Formula, Symmetry, Theory, Result
K2HfTaO6, P4/mmm, GGA-PBEsol, cell volume 133.9 Å³; number of atoms in the cell 10
Ra3SrSe4, Cmmm, GGA-PBEsol, cell volume 580.1 Å³; number of atoms in the cell 16
Y12GaAl7, I4/mcm, r²SCAN, cell volume 2110 Å³; number of formula units Z 4; volume per atom 26.37 Å³
Mg2Pd3P, R-3m, r²SCAN, "cell volume (hexagonal axes, Z = 3) 284.6 Å³; volume per atom 15.81 Å³"
BaSr3Mg4Ag4, Amm2, GGA-PBEsol, cell volume (24 atoms) 675.9 Å³
WAlSe4, C2/m, HSE, cell volume 515.0 Å³; number of formula units Z 4
NiSnSe, P213, r²SCAN, cell volume (Z = 4) 222.7 Å³; volume per atom 18.56 Å³
Cd4PbTe5, R-3m, GGA-PBEsol, "cell volume (hexagonal axes, Z = 3) 843.7 Å³; volume per atom 28.12 Å³"
GaY3N4, P3m1, GGA-PBE, cell volume 133.0 Å³; number of atoms in the cell 8
ZrB2C, R-3m, r²SCAN, cell volume (hexagonal axes) 362.2 Å³; number of formula units Z 9
AuSi15C16, Cm, r²SCAN, cell volume (64 atoms) 680.3 Å³; volume per atom 10.63 Å³
Cd7Pb, P4/mmm, GGA-PBEsol, cell volume (Z = 1) 179.2 Å³; volume per atom 22.40 Å³
LaCuS2, P-421m, HSE, cell volume 187.7 Å³; number of formula units Z 2; volume per atom 23.46 Å³
YScN2, I41/amd, GGA-PBE, cell volume (16 atoms) 210.7 Å³
CsRb4SnP3, P21/c, r²SCAN+rVV10, cell volume (36 atoms) 1217 Å³
K2ClBr, Cm, SevenNet-0+D3(BJ) (machine-learned potential), cell volume 1051 Å³; number of formula units Z 8